Hf1 Nb7 Ta1 in Cm; rev-vdW-DF2 (remark: doubtful: it includes the strain energy of another functional's geometry); energy of mixing from Ta2Nb7 and Hf2Nb7 in the C2/m structure 5.071 meV/atom